First-principles data

compound  space group  functional  result
Cs3In3(PO4)4  C2/c  r2SCAN shifted to the HSE06 gap  long-wavelength refractive index 1.64; electronic dielectric constant 2.68; refractive index at 589 nm 1.65; static electronic birefringence 0.020; Δn at 589 nm 0.021; Abbe no. 64
Ba4US6  R-3c  r2SCAN+rVV10 shifted to the HSE06 gap  long-wavelength refractive index 2.15; electronic dielectric constant 4.61; refractive index at 589 nm 2.23; static electronic birefringence 0.042; Δn at 589 nm 0.058; Abbe no. 17
KNa2RuCl6  R3  r2SCAN+rVV10 shifted to the HSE06 gap  long-wavelength refractive index 1.76; electronic dielectric constant 3.09; refractive index at 589 nm 1.83; static electronic birefringence 0.020; Δn at 589 nm 0.071; direct absorption edge (α = 1 μm⁻¹) 2.22 eV
Cs₂CeCu₂Se₄  C2/m  r2SCAN+rVV10 shifted to the HSE06 gap  long-wavelength refractive index 2.63; electronic dielectric constant 6.90; refractive index at 589 nm 2.92; static electronic birefringence 0.578; Δn at 589 nm 0.889; direct absorption edge (α = 1 μm⁻¹) 1.37 eV
Na₆SnCl₈  Fm3̄m  r2SCAN+rVV10 shifted to the HSE06 gap  long-wavelength refractive index 1.74; electronic dielectric constant 3.03; refractive index at 589 nm 1.78; Abbe no. 24; direct absorption edge (α = 1 μm⁻¹) 4.49 eV; calculated onset energy in excess of the band gap Eg 0.16 eV
MgGaBr₃  Pnma  r2SCAN+rVV10 shifted to the HSE06 gap  long-wavelength refractive index 2.06; electronic dielectric constant 4.25; refractive index at 589 nm 2.14; static electronic birefringence 0.033; Δn at 589 nm 0.041; Abbe no. 18
LiBaTmTe₃  Cmcm  r2SCAN+rVV10 shifted to the HSE06 gap  long-wavelength refractive index 2.64; electronic dielectric constant 6.95; refractive index at 589 nm 2.96; static electronic birefringence 0.081; Δn at 589 nm 0.250; direct absorption edge (α = 1 μm⁻¹) 2.19 eV
CaTeF₆  Fm3̄m  r2SCAN shifted to the HSE06 gap + spin-orbit coupling  long-wavelength refractive index 1.51; electronic dielectric constant 2.28; refractive index at 589 nm 1.53; Abbe no. 29; direct absorption edge (α = 1 μm⁻¹) 5.40 eV; calculated onset energy in excess of the band gap Eg 0.00 eV
C28H24CoN6O8  P-1  r2SCAN+rVV10 shifted to the HSE06 gap  long-wavelength refractive index 1.71; electronic dielectric constant 2.92; refractive index at 589 nm 1.75; static electronic birefringence 0.273; Δn at 589 nm 0.302; Abbe no. 25
delafossite silver aluminate  R3̄m  r2SCAN shifted to the HSE06 gap  long-wavelength refractive index 2.22; electronic dielectric constant 4.92; refractive index at 589 nm 2.32; static electronic birefringence 0.084; Δn at 589 nm 0.119; Abbe no. 16
Rb2TcI6  Fm-3m  r2SCAN+rVV10 shifted to the HSE06 gap  long-wavelength refractive index 2.33; electronic dielectric constant 5.41; refractive index at 589 nm 3.03; direct absorption edge (α = 1 μm⁻¹) 2.05 eV; calculated onset energy in excess of the band gap Eg 0.36 eV; direct absorption edge (α = 10 μm⁻¹) 2.29 eV
Na₂AgPaTe₄  P2/m  r2SCAN+rVV10 shifted to the HSE06 gap  long-wavelength refractive index 3.05; electronic dielectric constant 9.32; refractive index at 589 nm 2.79; static electronic birefringence 0.605; Δn at 589 nm 0.357; direct absorption edge (α = 1 μm⁻¹) 1.08 eV